Rb$_2$KCdCl$_5$ (Immm, No. 71) by r2SCAN+rVV10 -> K quadrupolar coupling constant C$_Q$ (absolute value) 1.20 MHz, max. NQR freq. (K) 0.671 MHz, EFG V$_{zz}$ (Cd) 0.73 ×10²¹ V/m², (V$_{xx}$ − V$_{yy}$)/V$_{zz}$ at the Cd site 0.90
garnet-type Sr$_3$Y$_2$Ge$_3$O$_{12}$ by DFT-r2SCAN -> O quadrupolar coupling constant C$_Q$ (absolute value) 5.95 MHz, max. NQR freq. (O) 1.78 MHz
Li$_2$RaGeS$_4$ (I$\bar{4}$2m, No. 121) by DFT-r2SCAN -> S quadrupolar coupling constant C$_Q$ (absolute value) 23.6 MHz, max. NQR freq. (S) 11.9 MHz
La$_6$MgCo$_2$ (C2/m, No. 12) by DFT-r2SCAN -> Co quadrupolar coupling constant C$_Q$ (absolute value) 107 MHz, max. NQR freq. (Co) 22.9 MHz
Y(SeO$_3$)Cl (Pnma, No. 62) by DFT-r2SCAN -> Cl quadrupolar coupling constant C$_Q$ (absolute value) 10.9 MHz, max. NQR freq. (Cl) 5.53 MHz
TiCoGe (P$\bar{6}$2m, No. 189) by DFT-r2SCAN -> Co quadrupolar coupling constant C$_Q$ (absolute value) 9.29 MHz, max. NQR freq. (Co) 1.95 MHz
CaMgAu$_2$Al (I$\bar{4}$m2, No. 119) by DFT-r2SCAN -> Mg quadrupolar coupling constant C$_Q$ (absolute value) 1.24 MHz, max. NQR freq. (Mg) 0.373 MHz, EFG V$_{zz}$ (Al) -0.36 ×10²¹ V/m², (V$_{xx}$ − V$_{yy}$)/V$_{zz}$ at the Al site 0.00, Al quadrupolar coupling constant C$_Q$ (absolute value) 1.26 MHz, max. NQR freq. (Al) 0.378 MHz
Na$_3$Sc$_3$ZrSe$_8$ (R$\bar{3}$m, No. 166) by DFT-r2SCAN -> Sc quadrupolar coupling constant C$_Q$ (absolute value) 1.11 MHz, max. NQR freq. (Sc) 0.218 MHz, EFG V$_{zz}$ (Zr) -0.057 ×10²¹ V/m², (V$_{xx}$ − V$_{yy}$)/V$_{zz}$ at the Zr site 0.00, Zr quadrupolar coupling constant C$_Q$ (absolute value) 0.243 MHz, max. NQR freq. (Zr) 0.073 MHz
BaSr$_2$Bi$_2$ (P$\bar{3}$m1, No. 164) by r2SCAN+rVV10 -> Sr quadrupolar coupling constant C$_Q$ (absolute value) 14.8 MHz, max. NQR freq. (Sr) 2.46 MHz, EFG V$_{zz}$ (Bi) 5.94 ×10²¹ V/m², (V$_{xx}$ − V$_{yy}$)/V$_{zz}$ at the Bi site 0.00, Bi quadrupolar coupling constant C$_Q$ (absolute value) 60.6 MHz, max. NQR freq. (Bi) 10.1 MHz
Sc$_4$HfZr (C2/c, No. 15) by DFT-r2SCAN -> Zr quadrupolar coupling constant C$_Q$ (absolute value) 29.1 MHz, max. NQR freq. (Zr) 8.36 MHz
Mg$_2$Ir$_3$Ge$_2$ (R$\bar{3}$m, No. 166) by DFT-r2SCAN -> Ge quadrupolar coupling constant C$_Q$ (absolute value) 45.6 MHz, max. NQR freq. (Ge) 7.60 MHz
CaRhZnGe$_2$ (I$\bar{4}$m2, No. 119) by DFT-r2SCAN -> Ge quadrupolar coupling constant C$_Q$ (absolute value) 24.4 MHz, max. NQR freq. (Ge) 3.77 MHz
CrNiB3 (Cmcm) by DFT-r2SCAN -> Ni quadrupolar coupling constant C$_Q$ (absolute value) 13.6 MHz, max. NQR freq. (Ni) 7.11 MHz
GaCrTe3 (Pnma) by r2SCAN+rVV10 -> Cr quadrupolar coupling constant C$_Q$ (absolute value) 3.46 MHz, max. NQR freq. (Cr) 1.85 MHz
MgNb$_2$Se$_4$ (C2/m, No. 12) by DFT-r2SCAN -> Nb quadrupolar coupling constant C$_Q$ (absolute value) 24.1 MHz, max. NQR freq. (Nb) 3.84 MHz
HfGeTe (P4/nmm, No. 129) by r2SCAN+rVV10 -> Ge quadrupolar coupling constant C$_Q$ (absolute value) 78.4 MHz, max. NQR freq. (Ge) 13.1 MHz, EFG V$_{zz}$ (Te) -4.92 ×10²¹ V/m², (V$_{xx}$ − V$_{yy}$)/V$_{zz}$ at the Te site 0.00